Computed values

According to r2SCAN+rVV10, CrAsS3 [Pnma, #62] has a unit cell volume of 388.8 Å³ and a number of formula units Z of 4.
At the PET-MAD-S 1.6 (machine-learned potential) level, RbNaPtC2 [P3m1] shows a unit cell volume of 116.4 Å³ and a number of atoms in the cell of 5.
According to GGA-PBEsol, tungsten (W) has a unit cell volume of 31.45 Å³ and a number of atoms in the cell of 2.
At the r²SCAN level, Sc5Ni2Sb [I4/mcm, #140] shows a unit cell volume of 634.2 Å³ and a number of formula units Z of 4.
At the HSE level, La4O [Pm-3m, #221] shows a unit cell volume of 142.4 Å³ and a number of formula units Z of 1.
At the GGA-PBE level, Sc3Ge [Pm-3m, #221] shows a unit cell volume (4 atoms) of 83.08 Å³.
According to rigid-ion Morse (force field), Ba2CaSn3O9 [P4/mmm, #123] has a unit cell volume (Z = 1) of 205.1 Å³ and a volume per atom of 13.67 Å³.
According to GGA-PBEsol, Zr2PtCo3Si4 [P-4m2] has a unit cell volume (Z = 1) of 137.4 Å³.
According to r2SCAN+rVV10, ZnAl2Te4 [I-4] has a unit cell volume of 425.7 Å³ and a number of formula units Z of 2.
At the r²SCAN level, La3MnGa3Ge2 [P-62m, #189] shows a unit cell volume of 204.5 Å³ and a number of formula units Z of 1.
At the GGA-PBEsol level, K2RbSc3S6 [Cm, #8] shows a unit cell volume of 547.7 Å³ and a number of atoms in the cell of 24.
According to GFN1-xTB (tight binding), ZrSSe [R3m, #160] (remark: doubtful: it relaxed to a cell whose proportions differ from the given one's by over 8%) has a unit cell volume (hexagonal axes) of 200.9 Å³, a number of formula units Z of 3 and a volume per atom of 22.32 Å³.
At the PET-OMat-S (machine-learned potential) level, Na2Fe3P2Cl2 [C2/c, #15] shows a unit cell volume (Z = 4) of 688.9 Å³.
At the TM level, rutile-type zirconia shows a unit cell volume of 77.57 Å³ and a number of formula units Z of 2.
According to r2SCAN+rVV10, BaSr2MnS4 [Cmcm] has a unit cell volume (32 atoms) of 855.0 Å³ and a volume per atom of 26.72 Å³.
At the r²SCAN level, AgZn2AlS4 [I-42m, #121] shows a unit cell volume of 326.1 Å³ and a number of formula units Z of 2.
According to SevenNet-0 (machine-learned potential), TaMoRu5Co [I4mm] has a unit cell volume of 458.6 Å³, a number of atoms in the cell of 32 and a volume per atom of 14.33 Å³.
At the r2SCAN+rVV10 level, Hg2CdZnS4 [Pmn2_1, #31] shows a unit cell volume (16 atoms) of 379.4 Å³.
At the GGA-PBE level, ZrTiGa [P6_3/mmc, #194] shows a unit cell volume (6 atoms) of 110.2 Å³.
At the rMS-RPBEl level, Sr4SbCl5 [Immm, #71] shows a unit cell volume (20 atoms) of 702.6 Å³.
According to MACE-MPA-0 (machine-learned potential), In2CoNiSn2 [R3m] has a unit cell volume (hexagonal axes) of 358.2 Å³, a number of formula units Z of 3 and a volume per atom of 19.90 Å³.
According to HSE, Li2Bi2Nb2O9 [P-3c1, #165] has a unit cell volume of 452.1 Å³, a number of formula units Z of 2 and a volume per atom of 15.07 Å³.
At the MACE-MPA-0 (machine-learned potential) level, Zn2STe [R3m, #160] shows a unit cell volume (hexagonal axes) of 296.4 Å³ and a number of formula units Z of 3.
At the r²SCAN level, Na3AlH6 [Fm-3m] shows a unit cell volume (Z = 4) of 454.0 Å³.